In3Al3Sb2As4 [P3m1, No. 156] was studied in HSE06, where its cell volume V equals 333.1 Å³, its number of formula units Z equals 1 and its volume per atom equals 27.76 Å³. Within r2SCAN+U, Cs4Mn3Br12 [R-3m, No. 166] is found to have a cell volume V (hexagonal axes, 57 atoms) of 1929 Å³.